{"formula": "SnZnPb2S4", "sg": "Pmm2, orthorhombic", "xc": "PET-MAD-S 1.6 (machine-learned potential)", "unit-cell volume [Å³]": 193.6, "number of atoms in the cell": 8}
{"formula": "GaK2BC2", "sg": "C2/m, monoclinic", "xc": "HSE06", "volume of the unit cell [Å³]": 352.8, "number of formula units Z": 4}
{"formula": "AuO2", "sg": "Fd-3m", "xc": "PBE", "remark": "doubtful", "unit-cell volume [Å³]": 821.4, "number of formula units Z": 16}
{"formula": "Ca3BiBO3", "sg": "P63/mmc", "xc": "r2SCAN", "unit cell volume [Å³]": 297.6, "number of atoms in the cell": 16}